Calculated properties

Task: estimate the r2SCAN meta-GGA result for Y₃MgAg₄ in P4/mmm.
Answer: reflectance (450 nm) 43 %, reflectance (550 nm) 39 %, reflectance (633 nm) 51 % and reflectance (650 nm) 58 %

Q: What does r2SCAN meta-GGA give for CaAu₃Al₃ in P2₁/m?
A: The reflectance (450 nm) is 57 %, the reflectance (550 nm) is 62 %, the reflectance (633 nm) is 67 % and the reflectance (650 nm) is 68 %.

Task: estimate the r2SCAN meta-GGA result for ZrPt₂ in I4/mmm.
Answer: reflectance (450 nm) 45 %, reflectance (550 nm) 42 %, reflectance (633 nm) 42 % and reflectance (650 nm) 43 %

Q: What does r2SCAN meta-GGA give for Y₂Ni₂Si₂C in C2/m?
A: The reflectance (450 nm) is 40 %, the reflectance (550 nm) is 42 %, the reflectance (633 nm) is 43 % and the reflectance (650 nm) is 42 %.

Task: estimate the r2SCAN meta-GGA result for Y₄Ni₃C₅ in C2/m.
Answer: reflectance (450 nm) 38 %, reflectance (550 nm) 41 %, reflectance (633 nm) 47 % and reflectance (650 nm) 48 %

Task: estimate the r2SCAN meta-GGA result for Y₄AlSn₃ in Pmm2.
Answer: reflectance (450 nm) 45 %, reflectance (550 nm) 44 %, reflectance (633 nm) 42 % and reflectance (650 nm) 41 %

Task: estimate the r2SCAN meta-GGA result for YScPtCu in Amm2.
Answer: reflectance (450 nm) 44 %, reflectance (550 nm) 52 %, reflectance (633 nm) 55 % and reflectance (650 nm) 58 %

Q: What does r2SCAN meta-GGA give for TaMoSi in P-62m?
A: The reflectance (450 nm) is 55 %, the reflectance (550 nm) is 59 %, the reflectance (633 nm) is 55 % and the reflectance (650 nm) is 55 %.

Task: estimate the r2SCAN+rVV10 result for Sr₂La₄As₃O₂ in I4/mmm.
Answer: reflectance (450 nm) 33 %, reflectance (550 nm) 25 %, reflectance (633 nm) 24 % and reflectance (650 nm) 24 %

Q: What does r2SCAN meta-GGA give for ordered LaGa₀.₅Al₁.₅ in Fmmm?
A: The reflectance (450 nm) is 50 %, the reflectance (550 nm) is 47 %, the reflectance (633 nm) is 46 % and the reflectance (650 nm) is 46 %.

Q: What does r2SCAN meta-GGA give for KAgF₅ in C2/m?
A: The reflectance (450 nm) is 33 %, the reflectance (550 nm) is 39 %, the reflectance (633 nm) is 40 % and the reflectance (650 nm) is 40 %.

Task: estimate the r2SCAN meta-GGA result for Sr₂RhCu₂ in Immm.
Answer: reflectance (450 nm) 49 %, reflectance (550 nm) 54 %, reflectance (633 nm) 55 % and reflectance (650 nm) 56 %

Q: What does r2SCAN meta-GGA give for Sc₄Ru₅Al in P4/mmm?
A: The reflectance (450 nm) is 42 %, the reflectance (550 nm) is 37 %, the reflectance (633 nm) is 40 % and the reflectance (650 nm) is 43 %.

Q: What does r2SCAN meta-GGA give for Pd₅Ga₂Sn in I4/mcm?
A: The reflectance (450 nm) is 54 %, the reflectance (550 nm) is 58 %, the reflectance (633 nm) is 55 % and the reflectance (650 nm) is 53 %.

Q: What does r2SCAN meta-GGA give for EuPt₂H₆ in P4/mmm?
A: The reflectance (450 nm) is 60 %, the reflectance (550 nm) is 83 %, the reflectance (633 nm) is 86 % and the reflectance (650 nm) is 86 %.

Q: What does r2SCAN meta-GGA give for SrCu₂P₂ in P4/nmm?
A: The reflectance (450 nm) is 34 %, the reflectance (550 nm) is 24 %, the reflectance (633 nm) is 37 % and the reflectance (650 nm) is 39 %.